Calculated properties

Within r2SCAN, tetragonal Hf2IrB2 (P4/mbm, #127) is found to have a bare intraband plasma frequency ħω_p of 4.30 eV, a minimum unscreened ħω_p over polarizations of 3.26 eV, a lowest plasmon frequency of 19.42 eV, a solar absorptance of an opaque sample of 48 %, a daylight transmission at 10 nm thickness of 29 % and a hyperbolic window width of 0.00 eV.